Calculated properties

Compound  Space group  Theory  Result
BaSr2Cd4  Immm  DFT (r2SCAN)  NN Cd–Cd separation 2.93 angstrom; minimum strontium–cadmium bond distance d_min 3.42 angstrom; minimum barium–cadmium bond distance d_min 3.67 angstrom
Fe5ZnAl2  I4/mmm  DFT (r2SCAN)  minimum iron–aluminum bond distance d_min 2.53 angstrom; NN Fe–Fe separation 2.53 angstrom; minimum iron–zinc bond distance d_min 2.53 angstrom